DFT results

| Crystal | Symmetry | Case | Theory | Result | lab value |
|---|---|---|---|---|---|
| Zr2TaNb5S12 | P1 | - | DFT (PBEsol) | mean atomic volume 20.4 Å³ per atom | - |
| Ta4C3 | P4122 | (111) facet | r2SCAN meta-GGA | vacuum work function 3.54 eV | - |
| marcasite-type osmium diantimonide | - | r2SCAN-optimized structure | evGW0 | calculated band gap 0.78 eV | band gap 0.2 eV |
| CmIO5 | C2/c | - | r2SCAN meta-GGA | electric field gradient V_zz at I 28.1 ×10²¹ V/m²; I quadrupolar asymmetry parameter η_Q 0.50; magnitude of the I quadrupole coupling constant 468 MHz; position of the highest-frequency peak in the iodine NQR spectrum 134 MHz | - |
| NiTiTeO6 | P-31c | 300 K | r2SCAN+U | median mean free path of heat-carrying phonons 42 nm; median heat-carrier speed 3.4 km s⁻¹; median heat-carrier lifetime 10 ps | - |
| ordered AuPSe1.5S0.5 | P1 | - | r2SCAN+D3(BJ) | a 5.674 Å; lattice parameter b 5.674 Å; lattice parameter c 6.264 Å; calculated density 6.505 g/cm³; average nearest-neighbour interatomic distance 2.195 Å | - |
| Sr2Zn | I4/mmm | - | r2SCAN meta-GGA | mean atomic volume 37.4 Å³ per atom | - |
| ordered Sr2CuW0.5Mo0.5O6 | P4/m | - | r2SCAN+U | antiferromagnetic ordering temperature 28 K; magnetic ordering temperature in the mean-field approximation 63 K; Weiss temperature θ_W -82 K; energy span of the magnon dispersion 41 meV; maximum magnon velocity 33 km s⁻¹ | - |
| Tl2ReBr6 | P-1 | - | r2SCAN+rVV10 | hole effective mass m_h* at 2° to the [01−1] axis 1.3 m₀; effective mass of holes at 13° to the bc-plane normal 12 m₀; hole effective mass m_h* at 13° to the [011] axis 13 m₀ | - |
| Na2YReN4 | I212121 | - | r2SCAN meta-GGA | E above hull 38 meV per atom; E_coh per atom 4.90 eV per atom; calculated density 5.44 g/cm³; formation energy E_f calculated with spin–orbit coupling (SOC) -0.768 eV per atom | - |
| α-cobalt sulphate | - | - | r2SCAN+U | m_h* (∥ a) 3.7 m₀; m*_h,∥c 6.0 m₀; b-axis hole effective mass 14 m₀ | - |
| Pnnm FeP2(101) covered by Pa-3 FeS2(100) | - | - | r2SCAN+rVV10 | work of separation per unit area 2.83 J m-2; d_min (film–substrate) 2.15 Å; interface dipole (ID) -0.27 eV | - |